DFT results

| compound | space group | theory | remark | result |
|---|---|---|---|---|
| C8H4N2S2 | P21/c, #14 | HSE06+D3 | - | unit-cell volume (32 atoms) 386.3 Å³; volume per atom 12.07 Å³ |
| Cd4Ge2O7(O3) | Imm2 | r²SCAN | - | cell volume V 562.2 Å³; number of atoms in the cell 32 |
| TaGe2P4 | R3m, #160 | r²SCAN+D4 | - | unit cell volume (hexagonal axes, Z = 3) 424.0 Å³ |
| NbSb5O6 | I4/mmm | GGA-PBEsol | - | unit cell volume 389.7 Å³; number of atoms in the cell 24 |
| Na2Sr2(O2)3 | C2/m, #12 | HSEsol | - | unit cell volume 264.2 Å³; number of atoms in the cell 20; volume per atom 13.21 Å³ |
| SrZn2SbAs | P3m1, #156 | r²SCAN | - | unit cell volume 123.9 Å³; number of atoms in the cell 5; volume per atom 24.79 Å³ |
| Mg5SeTe4 | I-4, #82 | GGA-PBEsol | - | unit cell volume 635.9 Å³; number of formula units Z 2 |
| InAlB2P4 | Pmm2, #25 | r²SCAN | - | volume of the unit cell 134.8 Å³; number of formula units Z 1 |
| TiO2 | P6422 | GGA-PBE | - | conventional cell volume (Z = 3) 182.0 Å³; volume per atom 20.22 Å³ |
| SiF4 | C2/c | rVV10 | - | cell volume V 278.0 Å³; number of formula units Z 4 |
| Li2Ni3O5 | C2/m, #12 | r²SCAN+U | - | unit-cell volume (20 atoms) 169.8 Å³ |
| AlB2-type YB2 | - | WC | - | cell volume (Z = 1) 35.57 Å³; volume per atom 11.86 Å³ |
| LaLuV2O8 | I-4m2, #119 | MS0 | - | cell volume V 336.0 Å³; number of atoms in the cell 24; volume per atom 14.00 Å³ |
| ThWN3 | Pm-3m, #221 | r²SCAN | - | unit-cell volume (Z = 1) 62.70 Å³; volume per atom 12.54 Å³ |
| Y2TaRuSi2 | P-4m2, #115 | r²SCAN | - | cell volume V (Z = 1) 117.7 Å³; volume per atom 19.61 Å³ |
| Ag3Cu | R-3m | MACE-MPA-0 (machine-learned potential) | - | cell volume (hexagonal axes, 24 atoms) 399.3 Å³ |
| Ta3NbW2 | P4/mmm | MS-PBEl | - | unit cell volume (6 atoms) 101.9 Å³ |
| Si3As2Se3 | P1, #1 | r²SCAN+rVV10 | - | unit-cell volume 1609 Å³; number of formula units Z 8 |
| CsSc(SeO3)2 | Pnma, #62 | revTPSS | - | unit-cell volume 720.8 Å³; number of formula units Z 4 |
| Sr2FeAuP2 | P-6m2, #187 | GGA-PBEsol | not the ground state | volume of the conventional unit cell (Z = 1) 128.7 Å³ |
| Sc4SiS2 | Cmcm | r²SCAN | - | conventional cell volume (Z = 4) 539.8 Å³ |
| Ca6SiGeO2 | Imm2 | vdW-DF3-opt1 | - | volume of the conventional unit cell 405.5 Å³; number of formula units Z 2 |
| La7Cu8RhO16 | P2/m, #10 | r²SCANh | - | cell volume (Z = 1) 546.9 Å³ |
| CaMgC6P | P3m1, #156 | r²SCAN | - | unit cell volume 116.7 Å³; number of formula units Z 1 |